Calculated properties

- Li2MnHfF8 (I-4, tetragonal): DFT (HSE06) HSE06 starting-point band gap for G0W0 6.99 eV